Calculated properties

Q: What does r2SCAN give for ScBe$_2$ (P6/mmm)?
A: The net moment is 0.0 μB per atom.

Task: estimate the HSEsol result for RbNbBr$_8$ (I$\bar{4}$m2).
Answer: net moment 0.0 μB per atom

Q: What does r2SCAN give for Nb$_3$MoC$_4$ (R$\bar{3}$m)?
A: The net moment is 0.0 μB per atom.

Q: What does r2SCAN give for natroxalate (sodium oxalate)?
A: The net moment is 0.0 μB per atom.